Simulation summary

r2SCAN with HSE06's shift predicts that amorphous Ge37S50Se13 (remark: a learned potential made the glass) has a n(1550 nm) of 2.318.